Computed values

hexagonal SnPt
functional: r2SCAN meta-GGA
r2SCAN square-wire resistivity ρ (w = 8 nm, T = 300 K): 16.3 μΩ-cm